Calculated properties

Within DFT-r2SCAN, hexagonal RaAlBO3F2 in P-62c is found to have an average volume per atom of 12.8 A^3/atom.
A B–Si defect pair (B_C–Si_C) in 4H-SiC in P63mc was studied in DFT-r2SCAN (remark: at or just beyond a band edge in HSE06), where its (+2/+1) CTL above the VBM equals -0.34 eV.
rhombohedral Ni3Se8 in R-3 was studied in DFT-r2SCAN, where its net magnetization equals 0.053 T and its degree of spin polarisation at the Fermi energy equals 40 %.
Within SCAN, hexagonal HfB2 is found to have a unit cell dimension a of 3.120 angstrom and a lattice constant c of 3.481 angstrom. In experiments on HfB2 (P6/mmm), a = 3.141, c = 3.47 Å (ZrB2 type, hexagonal, X-ray diffraction).
Within DD-RSH-CAM, a H substitutional on O in rutile TiO2 in P42/mnm (remark: further charges may be stable) is found to have a (+1/0) CTL above the VBM of 3.13 eV. In experiments on TiO2 (phase not stated), the defect level below the conduction band is 20 meV (for H, shallow donor).
tetragonal ordered TiIn0.5Ga0.5 in P4/mmm was studied in DFT-PBEsol, where its phonon resistivity ρph perpendicular to c at T = 300 K equals 13.42 micro-ohm cm, its phonon-induced electrical resistivity in the c direction at 300 K equals 59.35 micro-ohm cm, its electron-phonon coupling strength λ equals 0.261 and its electron mean free path at 300 K equals 7.398 nm.
triclinic C9H13CuIN9S3 in P-1 was studied in r²SCAN+rVV10, where its 1s orbital population per H atom (occupied states) equals 0.6, its centre of gravity of the occupied H 1s states with respect to the top of the valence band equals -7.17 eV, its 3p orbital population per S atom (occupied states) equals 4.1, its centre of gravity of the occupied S 3p states with respect to the top of the valence band equals -4.07 eV, its 5p orbital population per I atom (occupied states) equals 5.7 and its centre of gravity of the occupied I 5p states with respect to the top of the valence band equals -1.16 eV.
rhombohedral MnGe2Se4 in R-3m (at a temperature of 600 K) was studied in r²SCAN+rVV10, where its 50% thermal conductivity accumulation frequency at 100 nm grain size equals 67 cm^-1 and its 90% thermal conductivity accumulation frequency at 100 nm grain size equals 104 cm^-1.
tetragonal Ir6NiFe in P4/mmm was studied in DFT-r2SCAN, where its formation energy from the elements equals 0.01 eV/atom.
Within r²SCAN+U, rhombohedral AlNiBi2O6 in R3 is found to have a net magnetic moment μ of 0.00 μB per atom.
Within PBEsol+DMFT at 600 K, paramagnetic, rhombohedral AlNi3O6 in R3 (double counting: following, bands: pbesol, kelvin: 600) is found to have a DMFT band gap in the paramagnetic phase of 0.0 eV, a maximum single-axis long-lived local moment of the paramagnetic phase from DMFT of 1.65 μB and a maximum DMFT instantaneous local moment √⟨m_z²⟩ of 1.77 μB.
Electrons as charge carriers in monoclinic CoLaC2 in Cc was studied in r²SCAN with spin–orbit coupling (remark: The undoped crystal's own electrons and holes change the coefficient by 10 μV/K or more up to 10²⁰ per cm³ at 300 K, up to 10²¹ at 600 K and up to 10²¹ at 900 K, and the second set's often at heavier doping and lower temperature too. Those values hang on the gap, and on giving electrons and holes the same relaxation time. r2SCAN usually makes a gap too narrow. HSE06 gives these bands a gap of 0.31 eV), where its thermopower at 300 K for a doping level of 1e+18 cm⁻³ equals -11 μV K⁻¹, its thermopower at 300 K for a doping level of 1e+19 cm⁻³ equals -21 μV K⁻¹, its thermopower at 300 K for a doping level of 1e+20 cm⁻³ equals -98 μV K⁻¹ and its thermopower at 300 K for a doping level of 1e+21 cm⁻³ equals -89 μV K⁻¹.